compound & space group & theory & remark & magnetic moment [μB/formula unit] \\
\hline
Heusler SnFe2V & - & WC & not the ground state & 0.91 \\
MoYLa2O6 & P1 & hybrid DFT (HSE06) & not the ground state & 3.0 \\
VSi3C4 & P3m1 & DFT (r2SCAN) & another spin order may be lower & 0.82 \\
La2GdO3 & P-3m1 & hybrid DFT (HSE06) & the magnetic order is undecided & 0.00 \\
Sn2In3AlMn6Zr & P-6m2 & DFT (r2SCAN) & another spin order may be lower & 21.21 \\
GaMn3Li2O8 & R-3m & LDA+U & another spin order may be lower & 10.00 \\
antiperovskite PdFe3N & - & DFT (PBE) & - & 8.09 \\
Ni5Co2 & C2/c & r2SCAN+rVV10 & - & 7.41 \\
VTi2S3Se3 & Cm & r2SCAN+D3(BJ) & another spin order may be lower & 1.22 \\
Zn4Y3Si4 & Immm & DFT (r2SCAN) & - & 0.00 \\
AgSrAsO4 & Cmcm & r2SCANh & - & 0.00 \\
InHgPt2 & I4/mmm & DFT (PBE) & - & 0.00 \\
AuMnTi & P4/nmm & DFT (r2SCAN) & - & 0.00 \\
fluorite-type rhodium dihydride & - & DFT (r2SCAN) & - & 0.00 \\
Hf6MnGe2 & P-62m & DFT (r2SCAN) & - & 2.58 \\
WCu2O4 & P2/c & DFT (r2SCAN) & - & 0.00 \\
CoBa2PO6 & Fm-3m & DFT (PBEsol) & another spin order may be lower & 4.0 \\
SnZnFe4V2 & P4/mmm & DFT (r2SCAN) & - & 6.93 \\
LaGe3 & R-3m & DFT (r2SCAN) & - & 0.00 \\
AlNaK4P2 & Ibam & DFT (r2SCAN) & - & 0.00 \\
InPd2Dy & Fm-3m & DFT (PBE) & 4f moments left out & 0.00 \\
Ru4Ca3Si4 & I4/mmm & DFT (r2SCAN) & - & 0.00 \\
ZnWMoO4 & Ima2 & r2SCAN+U & - & 0.00 \\
Co3Mn2VAs3 & C2221 & DFT (r2SCAN) & - & 7.00 \\